Simulation summary

r2SCAN run on Y₃Au₄Ga₄ (Immm) finished: plasma energy ħω_p = 4.59 eV, root mean square (RMS) electron velocity on the Fermi surface = 6.52 ×10⁵ m/s, ρλ = 16.0 ×10⁻¹⁶ Ω m², minimum plasma frequency = 2.39 eV, ω_p,max = 5.78 eV, ρλ along the most favorable axis = 10.2 ×10⁻¹⁶ Ω m²
r2SCAN run on Mg₃AgAu₂ (P-3m1) finished: plasma energy ħω_p = 7.76 eV, root mean square (RMS) electron velocity on the Fermi surface = 12.5 ×10⁵ m/s, ρλ = 10.5 ×10⁻¹⁶ Ω m², minimum plasma frequency = 7.48 eV, ω_p,max = 7.90 eV, ρλ along the most favorable axis = 10.1 ×10⁻¹⁶ Ω m²
r2SCAN run on Mg₅Au₃Zn (P6₃/mcm) finished: plasma energy ħω_p = 6.40 eV, root mean square (RMS) electron velocity on the Fermi surface = 10.6 ×10⁵ m/s, ρλ = 13.4 ×10⁻¹⁶ Ω m², minimum plasma frequency = 6.36 eV, ω_p,max = 6.47 eV, ρλ along the most favorable axis = 12.9 ×10⁻¹⁶ Ω m²
r2SCAN run on DyAu₂Al₂ (P4/nmm) finished: plasma energy ħω_p = 5.53 eV, root mean square (RMS) electron velocity on the Fermi surface = 7.48 ×10⁵ m/s, ρλ = 12.6 ×10⁻¹⁶ Ω m², minimum plasma frequency = 4.53 eV, ω_p,max = 5.96 eV, ρλ along the most favorable axis = 10.9 ×10⁻¹⁶ Ω m²
r2SCAN run on CeCm₅N₆ (C2/m) finished: plasma energy ħω_p = 2.13 eV, root mean square (RMS) electron velocity on the Fermi surface = 3.45 ×10⁵ m/s, ρλ = 40.0 ×10⁻¹⁶ Ω m², minimum plasma frequency = 0.83 eV, ω_p,max = 2.55 eV, ρλ along the most favorable axis = 27.8 ×10⁻¹⁶ Ω m²
r2SCAN run on La₂Pd₃PtGa₂ (P3m1) finished: plasma energy ħω_p = 4.57 eV, root mean square (RMS) electron velocity on the Fermi surface = 5.90 ×10⁵ m/s, ρλ = 15.0 ×10⁻¹⁶ Ω m², minimum plasma frequency = 3.15 eV, ω_p,max = 5.13 eV, ρλ along the most favorable axis = 12.5 ×10⁻¹⁶ Ω m²
r2SCAN run on SrNiPdAs₂ (I4/mmm) finished: plasma energy ħω_p = 3.70 eV, root mean square (RMS) electron velocity on the Fermi surface = 4.71 ×10⁵ m/s, ρλ = 19.2 ×10⁻¹⁶ Ω m², minimum plasma frequency = 1.99 eV, ω_p,max = 4.30 eV, ρλ along the most favorable axis = 14.4 ×10⁻¹⁶ Ω m²
r2SCAN run on Co₂MoAl (P4/mmm) finished: plasma energy ħω_p = 4.61 eV, root mean square (RMS) electron velocity on the Fermi surface = 5.65 ×10⁵ m/s, ρλ = 14.0 ×10⁻¹⁶ Ω m², minimum plasma frequency = 3.79 eV, ω_p,max = 4.97 eV, ρλ along the most favorable axis = 12.4 ×10⁻¹⁶ Ω m²